First-principles data

| Compound | Space group | Theory | Result |
|---|---|---|---|
| PtSSe | P2/m | rVV10 | unit cell volume (6 atoms) 123.6 Å³; volume per atom 20.60 Å³ |
| cubic MnRuBe₄ | F-43m | r2SCAN | unit-cell volume (24 atoms) 224.4 Å³; volume per atom 9.350 Å³ |